First-principles data

According to r2SCAN+U+rVV10, MnGe5Cl12 (C2/m, no. 12) has a closest Mn–Cl contact distance of 2.55 Å and a closest Ge–Cl contact distance of 2.67 Å.